First-principles data

Q: What does r2SCAN give for P2TeO7 in Cc?
A: The net magnetic moment μ is 0.0 μ_B/atom.

Task: estimate the r2SCAN result for Pt2TiSc in Fm-3m.
Answer: net magnetic moment μ 0.0 μ_B/atom

Task: estimate the r2SCAN result for SnTl4S3 in I4cm.
Answer: net magnetic moment μ 0.0 μ_B/atom

Q: What does r2SCAN+rVV10 give for BiAuCsAs in C222_1?
A: The net magnetic moment μ is 0.0 μ_B/atom.

Task: estimate the HSE06 result for MnLaPO in P4/nmm.
Answer: net magnetic moment μ 0.0 μ_B/atom

Task: estimate the r2SCAN+rVV10 result for BiSrLiSe3 in Imm2.
Answer: net magnetic moment μ 0.0 μ_B/atom

Q: What does HSE06 give for GaKSbH in P6_3mc?
A: The net magnetic moment μ is 0.0 μ_B/atom.

Task: estimate the r2SCAN result for Bi2Ca3Sb in P6_3/mcm.
Answer: net magnetic moment μ 0.0 μ_B/atom

Q: What does r2SCAN give for MnCrO5As in C2/c?
A: The net magnetic moment μ is 0.2 μ_B/atom.

Task: estimate the revPBE result for YGdN2 in P-6m2.
Answer: net magnetic moment μ 1.8 μ_B/atom

Task: estimate the r2SCAN result for AlMg4NaP4 in C2/m.
Answer: net magnetic moment μ 0.0 μ_B/atom

Q: What does r2SCAN+rVV10 give for Rb4CuAlTe4 in I222?
A: The net magnetic moment μ is 0.0 μ_B/atom.